DFT results

We ran r²SCAN+rVV10 on monolayer SnO on Sb(01-12) and found that its rigid work of separation is 0.299 J/m2, its interfacial separation d_int is 3.542 Å, its work function Φ of the contact is 4.248 eV and its change in vacuum level upon adsorption of the 2D material is -0.191 eV. When 1L GeS contacted by Al(111) is calculated with r²SCAN+rVV10, the rigid work of separation is 0.572 J/m2, the interfacial separation d_int is 2.80 Å, the work function Φ of the contact is 4.111 eV and the change in vacuum level upon adsorption of the 2D material is 0.101 eV. When monolayer WSSe (S side down) on TaS2 is calculated with r²SCAN+rVV10, the rigid work of separation is 0.323 J/m2, the interfacial separation d_int is 3.22 Å, the work function Φ of the contact is 6.13 eV and the change in vacuum level upon adsorption of the 2D material is -1.01 eV. We ran r²SCAN+rVV10 on 1L WSSe (S side down) contacted by Ti₂CCl₂ and found that its rigid work of separation is 0.307 J/m2, its interfacial separation d_int is 3.17 Å, its work function Φ of the contact is 4.62 eV and its change in vacuum level upon adsorption of the 2D material is -0.562 eV. When 1L SnS₂ contacted by Al(111) is calculated with r²SCAN+rVV10 (remark: the sheet didn't stay whole), the rigid work of separation is 6.586 J/m2, the interfacial separation d_int is 1.638 Å, the work function Φ of the contact is 4.122 eV and the change in vacuum level upon adsorption of the 2D material is 1.867 eV. When 1L TiS₃ contacted by Au(110) is calculated with r²SCAN+rVV10, the rigid work of separation is 0.773 J/m2, the interfacial separation d_int is 2.618 Å, the work function Φ of the contact is 5.064 eV and the change in vacuum level upon adsorption of the 2D material is -0.125 eV. When 1L GaSe contacted by Ni(111) is calculated with r²SCAN+rVV10, the rigid work of separation is 0.932 J/m2, the interfacial separation d_int is 2.235 Å, the work function Φ of the contact is 4.975 eV and the change in vacuum level upon adsorption of the 2D material is -0.751 eV. When 1L ZrS₃ contacted by RuO₂(110) is calculated with r²SCAN+rVV10, the rigid work of separation is 0.350 J/m2, the interfacial separation d_int is 2.43 Å, the work function Φ of the contact is 5.441 eV and the change in vacuum level upon adsorption of the 2D material is -0.029 eV. When 1L InSe contacted by Y(101̄0) is calculated with r²SCAN+rVV10 (remark: the sheet didn't stay whole), the rigid work of separation is 6.072 J/m2, the interfacial separation d_int is 0.811 Å, the work function Φ of the contact is 3.434 eV and the change in vacuum level upon adsorption of the 2D material is 1.973 eV. We ran r²SCAN+rVV10 on 1L phosphorene contacted by Rh(100) (remark: the sheet didn't stay whole) and found that its rigid work of separation is 5.632 J/m2, its interfacial separation d_int is 1.556 Å, its work function Φ of the contact is 5.211 eV and its change in vacuum level upon adsorption of the 2D material is -1.096 eV. We ran r²SCAN+rVV10 on monolayer MoSSe (Se side down) on Mo(111) and found that its rigid work of separation is 1.592 J/m2, its interfacial separation d_int is 2.051 Å, its work function Φ of the contact is 4.034 eV and its change in vacuum level upon adsorption of the 2D material is 1.018 eV. We ran r²SCAN+rVV10 on 1L ZrS₂ contacted by Cu(110) and found that its rigid work of separation is 1.314 J/m2, its interfacial separation d_int is 1.99 Å, its work function Φ of the contact is 4.513 eV and its change in vacuum level upon adsorption of the 2D material is 0.730 eV.